DFT results

- Y2CH2 (No. 164): DFT (r2SCAN) reflectivity at 450 nm 24 %, reflectivity at 550 nm 30 %, reflectivity at 633 nm 35 %, reflectivity at 650 nm 36 %
- ZrRh4Zn2In (No. 123): DFT (r2SCAN) reflectivity at 450 nm 52 %, reflectivity at 550 nm 52 %, reflectivity at 633 nm 54 %, reflectivity at 650 nm 53 %